Simulation summary

Crystal; Space group; System; Theory; Remark; Formation energy [eV]
Pb2SSe; P4/mmm; neutral Se vacancy, 32-atom cell, from the pure elements; r2SCAN; -; 2.40
As2Cs2Ge; Ibam, orthorhombic; neutral Ge antisite on the As site (GeAs), 30-atom supercell, referenced to the pure elements; WC; doubtful: it includes the strain energy of another functional's geometry; 1.07
Cu2STe; I-42d, tetragonal; neutral S vacancy (VS), 32-atom supercell, referenced to the pure elements; r2SCAN; -; 1.70
LaNO2Sc2; P-3m1, trigonal; neutral Sc vacancy (VSc), 24-atom supercell, referenced to the pure elements; LDA; doubtful: it includes the strain energy of another functional's geometry; 5.03
yttrium nickel copper arsenide Y2Ni4CuAs3; P-4m2, tetragonal; neutral Ni vacancy (VNi) (site 1 of 3), 30-atom supercell, referenced to the pure elements; PBEsol; -; 0.76
barium scandium antimonide Ba3Sc2Sb4; C2/m, monoclinic; neutral Ba vacancy (VBa) (12-fold site), 36-atom supercell, referenced to the pure elements; r2SCAN; -; 3.56
Ge3Si13; P1, triclinic; neutral Si vacancy (VSi) (site 2 of 7), Si-rich limit, 32-atom supercell; PBEsol; -; 3.07
AuAgS4; P2/c; neutral Ag-on-Au antisite, 24-atom cell, from the pure elements; HSE06; doubtful: it includes the strain energy of another functional's geometry; 0.56
rubidium copper trichloride (RbCuCl3); I4/mmm, tetragonal; neutral Rb vacancy (VRb), 40-atom supercell, referenced to the pure elements; MS-PBEl; doubtful: it includes the strain energy of another functional's geometry; 4.34
ScGaAlN3; Cmc21; neutral H interstitial, 24-atom cell, from the pure elements; mBEEF; doubtful: it includes the strain energy of another functional's geometry; 2.07
magnesium lead tin sulfide MgPbSnS3; P3m1, trigonal; neutral Pb antisite on the Sn site (PbSn), 24-atom supercell, referenced to the pure elements; r2SCAN; -; -0.56
Mn-Au-Cu compound MnAu5Cu; P4/mmm, tetragonal; neutral Mn vacancy (VMn), 28-atom supercell, referenced to the pure elements; PET-OMat-S (machine-learned potential); -; 0.46